Simulation summary

1. Cu2In2O5 (space group Pna21): r²SCAN+U with independent particles and r²SCAN+U's gap, where absorption reaches 1 per μm (remark: by direct transitions alone, 0.63 eV above the indirect gap) absorption onset (α = 1 μm⁻¹) 2.10 eV
2. Ca₃Al₂TiSi₃O₁₃F₂ (space group P1̄): r²SCAN with independent particles and HSE06's gap, where absorption reaches 1 per μm absorption onset (α = 1 μm⁻¹) 4.98 eV
3. Ba₂CaZn₂As₂F₄ (space group I4/mmm), gap: G0W0, wavelength: 193, thickness: 500: r²SCAN with independent particles and G0W0's gap, where absorption reaches 1 per μm (remark: 1.38 eV above the gap) absorption onset (α = 1 μm⁻¹) 3.00 eV